DFT results

Crystal; Symmetry; Theory; Remark; Result
Ba7AgBi2O2; I4/mmm; r2SCAN+rVV10; -; "elastic modulus c11 62.6 GPa; elastic modulus c12 27.5 GPa; elastic modulus c13 22.2 GPa; elastic modulus c33 50.0 GPa; elastic modulus c44 18.2 GPa; elastic modulus c66 22.3 GPa"
Zr2Zn3Ga; No. 69; r2SCAN; -; "elastic modulus c44 90.4 GPa; elastic modulus c55 93.4 GPa; elastic modulus c66 92.1 GPa"
LaRhSe3; No. 62; r2SCAN; -; "elastic modulus c44 43.2 GPa; elastic modulus c55 36.9 GPa; elastic modulus c66 57.1 GPa"
CaFe2AsN; No. 63; r2SCAN; -; "elastic modulus c44 76.4 GPa; elastic modulus c55 82.4 GPa; elastic modulus c66 61.8 GPa"
InGa4Sb5; No. 160; r2SCAN+rVV10; -; "elastic modulus c11 99.0 GPa; elastic modulus c12 31.5 GPa; elastic modulus c13 26.6 GPa; elastic modulus c33 109 GPa; elastic modulus c44 27.5 GPa; elastic modulus c14 -8.3 GPa"
Sr3Mg7Sn4; No. 12; r2SCAN; -; "elastic modulus c11 87.8 GPa; elastic modulus c12 19.0 GPa; elastic modulus c13 11.8 GPa; elastic modulus c22 85.6 GPa; elastic modulus c23 31.0 GPa; elastic modulus c33 67.1 GPa"
FeCrIrO6; No. 163; r2SCAN+U; -; "elastic modulus c11 311 GPa; elastic modulus c12 148 GPa; elastic modulus c13 141 GPa; elastic modulus c33 238 GPa; elastic modulus c44 107 GPa; elastic modulus c15 -24.5 GPa"
Y6TiBi2; No. 189; r2SCAN+rVV10; -; "elastic modulus c11 101 GPa; elastic modulus c12 37.4 GPa; elastic modulus c13 39.2 GPa; elastic modulus c33 72.9 GPa; elastic modulus c44 43.0 GPa"
Y4N2Te2S; No. 12; r2SCAN; -; "elastic modulus c44 43.2 GPa; elastic modulus c55 19.3 GPa; elastic modulus c66 53.9 GPa; elastic modulus c15 -18.1 GPa; elastic modulus c25 -11.1 GPa; elastic modulus c35 0.3 GPa"
Gd2Si2O7 (gadolinium pyrosilicate); No. 14; r2SCAN; -; "elastic modulus c11 174 GPa; elastic modulus c12 112 GPa; elastic modulus c13 99.7 GPa; elastic modulus c22 263 GPa; elastic modulus c23 95.6 GPa; elastic modulus c33 205 GPa"
Ca2Ga3Sn; No. 8; r2SCAN; -; elastic modulus c46 -7.6 GPa
Cs2Zr(IO3)6; R-3; r2SCAN; -; "elastic modulus c11 58.9 GPa; elastic modulus c12 14.8 GPa; elastic modulus c13 6.5 GPa; elastic modulus c33 48.0 GPa; elastic modulus c44 17.9 GPa; elastic modulus c14 -4.2 GPa"
MgCr2Sb2(PO4)4; No. 2; r2SCAN+U; -; "elastic modulus c11 114 GPa; elastic modulus c12 28.8 GPa; elastic modulus c13 34.7 GPa; elastic modulus c22 149 GPa; elastic modulus c23 45.5 GPa; elastic modulus c33 79.7 GPa"
TaIrSi; Pnma; r2SCAN; -; "elastic modulus c11 430 GPa; elastic modulus c12 212 GPa; elastic modulus c13 175 GPa; elastic modulus c22 403 GPa; elastic modulus c23 203 GPa; elastic modulus c33 499 GPa"
YRhF6; No. 148; r2SCAN; -; elastic modulus c15 -5.4 GPa
Ca5ZnGa2; I4/mcm; r2SCAN; -; "elastic modulus c11 45.5 GPa; elastic modulus c12 23.4 GPa; elastic modulus c13 24.3 GPa; elastic modulus c33 38.0 GPa; elastic modulus c44 18.9 GPa; elastic modulus c66 30.5 GPa"
C20H34N4O18U2; P-1; r2SCAN+rVV10; -; "elastic modulus c44 11.3 GPa; elastic modulus c55 7.4 GPa; elastic modulus c66 7.1 GPa; elastic modulus c14 -1.7 GPa; elastic modulus c15 -1.6 GPa; elastic modulus c16 2.8 GPa"
Hf2ZrPd4As4; No. 6; r2SCAN; -; "elastic modulus c44 55.5 GPa; elastic modulus c55 50.3 GPa; elastic modulus c66 72.6 GPa; elastic modulus c15 3.5 GPa; elastic modulus c25 0.4 GPa; elastic modulus c35 6.9 GPa"
Ca4PdIn; No. 15; r2SCAN; elastically unstable; "elastic modulus c11 60.0 GPa; elastic modulus c12 18.6 GPa; elastic modulus c13 17.1 GPa; elastic modulus c22 51.9 GPa; elastic modulus c23 21.1 GPa; elastic modulus c33 47.7 GPa"
Ba8PN2; C2/m; r2SCAN+rVV10; -; "elastic modulus c44 2.6 GPa; elastic modulus c55 5.0 GPa; elastic modulus c66 3.9 GPa; elastic modulus c15 -0.5 GPa; elastic modulus c25 1.2 GPa; elastic modulus c35 -0.4 GPa"
Ag2BiO3; No. 34; r2SCAN; -; "elastic modulus c11 138 GPa; elastic modulus c12 106 GPa; elastic modulus c13 86.4 GPa; elastic modulus c22 180 GPa; elastic modulus c23 98.7 GPa; elastic modulus c33 116 GPa"
MgZrPdAu; No. 216; r2SCAN; -; "elastic modulus c11 162 GPa; elastic modulus c12 114 GPa; elastic modulus c44 37.4 GPa"
NbO2F; Cc; r2SCAN; -; "elastic modulus c44 51.5 GPa; elastic modulus c55 33.6 GPa; elastic modulus c66 69.5 GPa; elastic modulus c15 12.4 GPa; elastic modulus c25 -15.5 GPa; elastic modulus c35 -3.5 GPa"
Sr4CoIr3O12; No. 2; r2SCAN+U; -; elastic modulus c46 -4.1 GPa
Sr2CuGe; No. 11; r2SCAN; -; "elastic modulus c44 21.1 GPa; elastic modulus c55 18.0 GPa; elastic modulus c66 20.5 GPa; elastic modulus c15 11.2 GPa; elastic modulus c25 -1.4 GPa; elastic modulus c35 -0.4 GPa"
Nb2Ga3Al4; No. 12; r2SCAN; -; "elastic modulus c11 223 GPa; elastic modulus c12 63.2 GPa; elastic modulus c13 57.3 GPa; elastic modulus c22 210 GPa; elastic modulus c23 89.9 GPa; elastic modulus c33 240 GPa"
Rb3Hg4F12; Im-3; r2SCAN; -; "elastic modulus c11 90.0 GPa; elastic modulus c12 41.4 GPa; elastic modulus c44 13.4 GPa"
BaMg9Ga3; C2/m; r2SCAN; -; "elastic modulus c11 74.3 GPa; elastic modulus c12 23.6 GPa; elastic modulus c13 23.0 GPa; elastic modulus c22 77.6 GPa; elastic modulus c23 22.9 GPa; elastic modulus c33 82.4 GPa"
Y3FeSe; No. 11; r2SCAN; -; "elastic modulus c44 25.0 GPa; elastic modulus c55 28.2 GPa; elastic modulus c66 41.2 GPa; elastic modulus c15 20.7 GPa; elastic modulus c25 -1.1 GPa; elastic modulus c35 2.3 GPa"
CuNiIrS4; No. 74; r2SCAN; -; "elastic modulus c11 180 GPa; elastic modulus c12 74.8 GPa; elastic modulus c13 89.1 GPa; elastic modulus c22 194 GPa; elastic modulus c23 93.4 GPa; elastic modulus c33 172 GPa"
AuAsS; No. 29; r2SCAN+rVV10 and r2SCAN; -; "elastic modulus c11 36.4 GPa; elastic modulus c12 23.2 GPa; elastic modulus c13 31.2 GPa; elastic modulus c22 179 GPa; elastic modulus c23 26.4 GPa; elastic modulus c33 145 GPa"
Sc5Pt4In; No. 123; r2SCAN; -; "elastic modulus c11 166 GPa; elastic modulus c12 97.0 GPa; elastic modulus c13 104 GPa; elastic modulus c33 130 GPa; elastic modulus c44 55.3 GPa; elastic modulus c66 50.9 GPa"